DFT results

1. calcite-type InBO<sub>3</sub>, temperature: 600 K: r2SCAN κ<sub>L</sub> along a in a single 100 nm grain 5.9 W/mK, single-grain lattice thermal conductivity κ<sub>l</sub> (b axis, 100 nm grain) 5.9 W/mK, κ<sub>L</sub> along c in a single 100 nm grain 5.0 W/mK
2. Cu<sub>3</sub>Au<sub>4</sub>Al intermetallic [I4/mmm, No. 139]: r2SCAN reflectivity at 450 nm 46 %, reflectivity at 550 nm 65 %, reflectivity at 633 nm 85 %, reflectivity at 650 nm 88 %
3. Ti4VGa5 [P4/mmm]: r2SCAN Ti 3d PDOS per atom integrated over occupied states 3.0, E<sub>F</sub>-referenced center of mass of the occupied Ti 3d partial DOS -1.48 eV, V 3d PDOS per atom integrated over occupied states 3.9, E<sub>F</sub>-referenced center of mass of the occupied V 3d partial DOS -1.85 eV, Ga 4s PDOS per atom integrated over occupied states 1.1, E<sub>F</sub>-referenced center of mass of the occupied Ga 4s partial DOS -7.08 eV
4. Y<sub>2</sub>SbO<sub>2</sub> [I4/mmm, No. 139]: PBEsol average volume per atom 19 Å3/atom
5. BaYGaS4 [P21/m], electrons: HSE06+SOC thermoelectric power at room temperature and a carrier density of 1e+18 cm⁻³ -431 μV/K, thermoelectric power at room temperature and a carrier density of 1e+19 cm⁻³ -238 μV/K, thermoelectric power at room temperature and a carrier density of 1e+20 cm⁻³ -82 μV/K
6. yttrium palladium germanide YPd<sub>2</sub>Ge<sub>2</sub> [I4/mmm, No. 139]: r2SCAN unscreened Drude ħω_p 5.49 eV, smallest principal Drude plasma energy ħω_p 4.63 eV, lowest bulk plasmon energy 14.74 eV, negative of the ratio of the real to the imaginary part of the permittivity at 633 nm 0.40, solar absorptivity of the opaque material 41 %, luminous transmittance T<sub>lum</sub> for a 10 nm thin film 45 %
7. C<sub>16</sub>H<sub>11</sub>ClN<sub>2</sub>OS<sub>2</sub> [P-1, No. 2]: r2SCAN+rVV10 mean Bader atomic volume of carbon 10.3 Å^3, mean Bader atomic volume of hydrogen 6.3 Å^3, mean Bader atomic volume of oxygen 17.2 Å^3, mean Bader atomic volume of nitrogen 15.1 Å^3, mean Bader atomic volume of sulfur 25.1 Å^3, mean Bader atomic volume of chlorine 31.3 Å^3
8. YPt<sub>6</sub>Zn intermetallic [P4/mmm, No. 123]: r2SCAN plasma energy 4.62 eV, RMS Fermi velocity 4.03 ×10⁵ m/s, ρλ 10.4 ×10⁻¹⁶ Ω m², minimum plasma frequency 4.23 eV, maximum plasma frequency 4.81 eV, ρ<sub>0λ</sub> along the best axis 9.71 ×10⁻¹⁶ Ω m²